DFT results

| Crystal | Symmetry | Case | experimental value | Functional | Remark | Result |
|---|---|---|---|---|---|---|
| La2AsP | P4/mmm | - | - | DFT (PBEsol) | - | density 5.772 g/cm3; mean distance to the closest neighbouring atom 3.022 Å; average bond length from P to its 6 closest atoms 3.022 Å; average bond length from As to its 6 closest atoms 3.022 Å |
| tetragonal RuNiAl2 | P4/mmm | at the lattice parameters of RuNiSi2 | - | PET-OMat-S (machine-learned potential) | without LO-TO splitting | highest optical phonon frequency at Γ 430 cm^-1 |
| orthorhombic TlPbSCl | Cmcm | - | - | r2SCAN meta-GGA | - | clamped-ion dielectric permittivity ε(∞) 8.36 |
| P-Ti3AlC | - | - | a = 4.16 Å (perovskite) | r2SCAN meta-GGA | - | cell length a 4.167 Å; density 4.190 g/cm3; mean distance to the closest neighbouring atom 2.256 Å |
| TmAl3(BO3)4 | R32 | - | - | r2SCAN meta-GGA | - | density 4.53 g/cm3; energy relative to competing phases -15 meV per atom |
| trigonal ordered Hg0.5Zn0.5Se | P3m1 | - | - | r²SCAN+D3(BJ) | - | hole effective mass (harmonic mean over directions) 0.124 m_e |
| Ca2GaSiC6 | R3m | - | - | r²SCAN, for the best-conducting or the mean polarisation | - | ħω_p of the lowest plasmon (most conductive polarisation or polarisation average) 8.79 eV |
| HT-LiCoO2 | - | (10-10) biaxial strain, ε = -3% | - | WC | - | energy relative to the unstrained structure 15.01 meV per atom; mean in-plane stress (negative in compression) -10.65 GPa |